{"compound": "monoclinic TaNb₃Au intermetallic", "space_group": "#8", "method": "r2SCAN", "mean distance from Ta to its 14 nearest neighbours [Å]": 3.044, "mean distance from Nb to its 14 nearest neighbours [Å]": 3.045}